Simulation summary

Q: What does GGA-PBEsol give for Cd3 Mg1 S2 Te2 in P3m1?
A: The unit cell volume (8 atoms) is 230.8 Å³.

Task: estimate the r2SCAN+rVV10 result for Cs1 H3 Se10 Si4 in P1.
Answer: conventional cell volume (18 atoms) 510.3 Å³

Task: estimate the r2SCAN meta-GGA result for calcium lutetium hydride (CaLu2H6) in I4/mmm.
Answer: volume of the unit cell (Z = 2) 200.0 Å³

Task: estimate the GGA-PBEsol result for Au1 I1 Te1 in P2_1/c.
Answer: unit-cell volume 392.2 Å³ and number of formula units Z 4

Task: estimate the PET-MAD-S 1.6 (machine-learned potential) result for the Sr-Al-In-Sn compound Sr2AlInSn2 in P6_3mc.
Answer: cell volume 363.5 Å³ and number of formula units Z 2

Task: estimate the PET-OMat-S (machine-learned potential) result for As5 B2 Ga3 in R3m.
Answer: volume of the conventional unit cell (hexagonal axes) 590.0 Å³, number of formula units Z 3 and volume per atom 19.67 Å³

Q: What does GGA-PBEsol give for B2 N4 P1 Sb3 in I-4m2?
A: The cell volume is 269.5 Å³, the number of formula units Z is 2 and the volume per atom is 13.47 Å³.

Q: What does r2SCAN meta-GGA give for B1 O12 S3 Y1 in C2/c?
A: The unit-cell volume is 1693 Å³ and the number of atoms in the cell is 136.